Calculated properties

Ti$_8$Sr$_7$BaO$_{24}$ [Pm-3m, no. 221] / r2SCANh / magnetic moment: 0.00 μB/formula unit
Tl6Si2O7 [P-3] / DFT-r2SCAN / magnetic moment: 0.00 μB/formula unit
Cr$_2$CuS$_3$Br [R-3m, no. 166] / r2SCAN+rVV10 / magnetic moment: 6.00 μB/formula unit
NiK$_2$Sr$_2$O$_2$Te$_2$ [I4/mmm, no. 139] / HISS (remark: not the ground state) / magnetic moment: 2.00 μB/formula unit
Li3WO3F3 [I4/mmm] / r2SCAN+rVV10 / magnetic moment: 0.00 μB/formula unit
cupric fluoride [Pna2$_1$, no. 33] / r2SCAN+D4 / magnetic moment: 0.00 μB/formula unit
TaSi$_2$P$_4$ [R3m, no. 160] / r2SCAN+rVV10 (remark: the magnetic order is undecided) / magnetic moment: 0.00 μB/formula unit
CdMg$_2$Li [Fm-3m, no. 225] / DFT-r2SCAN / magnetic moment: 0.00 μB/formula unit
Pb2SeS [R-3m] / r2SCANh / magnetic moment: 0.00 μB/formula unit
PbCaLi [P-6m2, no. 187] / DFT-r2SCAN / magnetic moment: 0.00 μB/formula unit
samarium(III) oxide [C2/m, no. 12] / DFT-HSE06 (remark: 4f moments left out) / magnetic moment: 0.00 μB/formula unit
NbV$_2$TiO$_8$ [P2/m, no. 10] / MS-B86bl (remark: another spin order may be lower) / magnetic moment: 3.0 μB/formula unit
TaMnNi2 [P4/mmm] / DFT (LDA) / magnetic moment: 1.69 μB/formula unit
orthoferrite TmFeO$_3$ / r2SCAN+U (remark: 4f moments left out) / magnetic moment: 0.00 μB/formula unit
Ga$_2$Mn$_9$Ti$_6$Si [P6$_3$22, no. 182] / DFT-PBEsol / magnetic moment: 0.00 μB/formula unit
MnHf$_6$As$_2$ [P-62m, no. 189] / PBEsol+SOC (remark: other calculations of this phase find no net moment) / magnetic moment: 1.11 μB/formula unit